r²SCAN gives the (100) surface plane of lead(II) titanate (PbTiO₃) (space group P2₁/m, #11) (outermost layer Pb, subsurface O, from the bulk band edges) a surface ionisation energy of 5.29 eV. In experiments on PbTiO3 (P4mm), the surface ionisation energy is 6.9 eV (valence band maximum relative to vacuum).
HSE06 + spin-orbit coupling gives conduction electrons in Li₅NBr₂ (space group Immm, #71) a maximum PF/τ at 600 K with a Seebeck coefficient of at least 100 μV/K in magnitude of 6.9 ×10¹⁰ W/(m K² s) and a maximum PF/τ at 900 K with a Seebeck coefficient of at least 100 μV/K in magnitude of 14 ×10¹⁰ W/(m K² s).
r²SCAN gives CoNi4Rh2Ir (space group P2/m) an Ir 5d electron count per atom (filled states) of 8.0 and an occupied Ir 5d band center relative to the Fermi level of -3.61 eV.
r2SCAN+rVV10 with HSE06 band edges gives C2/m Ga₂O₃(100) covered by Fm3̄m Ag(110) (remark: this method failed a lab check: a barrier's change between two metals on one substrate) an E_c − E_F at the interface of 0.234 eV and an E_F − E_v at the interface of 3.93 eV.
r2SCAN+SOC predicts that an Y₂Pt₂Sn(100) slab (space group P4/mbm, #127) (film thickness 11.4 Å) (remark: doubtful) has a D(E) averaged from about 0.2 eV below to about 0.2 eV above E_F of 0.455 states/eV per atom.
r²SCAN gives SrCaSbF₂ (space group I4mm, #107) a hyperbolic window width of 2.24 eV and a mean imaginary part of the interband dielectric function from 800 to 2500 nm of 0.05.
r2SCAN+U predicts that Mg₂Mn₃O₈ (space group C2/m, #12) has an electron DOS effective mass of 4.8 m_0, a conduction-band effective DOS at 300 K of 2.6e+20 per cm³, a CB1–CB2 separation within the CBM spin channel of 0.01 eV, a valence-band hole effective mass of 6.1 m_0, a hole density-of-states effective mass of 10 m_0 and a N_V (300 K) of 7.9e+20 per cm³.
HSE06 + spin-orbit coupling gives valence-band holes in Te₂Se (space group R3m, #160) an absolute Seebeck coefficient S(T = 900 K) at doping level N = 1e+18 cm⁻³ of -5 μV K⁻¹, an absolute Seebeck coefficient S(T = 900 K) at doping level N = 1e+19 cm⁻³ of 236 μV K⁻¹, an absolute Seebeck coefficient S(T = 900 K) at doping level N = 1e+20 cm⁻³ of 362 μV K⁻¹ and an absolute Seebeck coefficient S(T = 900 K) at doping level N = 1e+21 cm⁻³ of 180 μV K⁻¹.
r2SCAN+rVV10 predicts that C₁₄H₁₁Cl₂NO (space group P1̄, #2) has a N quadrupolar coupling magnitude of 5.12 MHz and a highest nuclear quadrupole resonance frequency of nitrogen of 4.11 MHz.
r²SCAN gives LaYCo2Sn2C (space group Cm) an electric field gradient V_zz at La of 4.73 ×10²¹ V/m², a lanthanum electric field gradient (EFG) asymmetry parameter of 0.84, a La quadrupolar coupling magnitude of 23.6 MHz, a highest nuclear quadrupole resonance frequency of lanthanum of 4.67 MHz, an electric field gradient V_zz at Y of 3.70 ×10²¹ V/m² and an yttrium electric field gradient (EFG) asymmetry parameter of 0.53.
r²SCAN gives BaMg₂Tl₂ (space group I4/mmm, #139) a volume-normalized absorption cross section of a small nanosphere in water (400–700 nm) of 21 μm²/μm³ and a volume-normalized absorption cross section of a small nanosphere in water (700–1350 nm) of 5.7 μm²/μm³.
r2SCAN+rVV10 gives Na₂AgSnCl₈ (space group P1̄, #2) an Ag–Cl nearest-neighbor distance of 2.39 Å, a Sn–Cl nearest-neighbor distance of 2.43 Å and a Na–Cl nearest-neighbor distance of 2.72 Å.